DFT results

CuGaTe2(110) on a CuAlTe2(110) substrate by r2SCAN+rVV10 with HSE06 band edges -> valence band lineup (CuGaTe2 measured from CuAlTe2) 0.30 eV
IrNi9Ta2 (space group P-1, #2) by r2SCAN -> ωp 2.75 eV, root-mean-square Fermi velocity 2.08 ×10⁵ m/s, electrical resistivity times electron MFP 14.6 ×10⁻¹⁶ Ω m², smallest principal plasma frequency 2.57 eV, ωp,max 2.89 eV, resistivity × MFP along the best axis 13.3 ×10⁻¹⁶ Ω m²